Computed values

CrB-type ScGa
functional: derived from the RPA on formation and cohesion (on r2SCAN's orbitals)
RPA-calculated compound formation energy ΔEf per Ga: -1.27 eV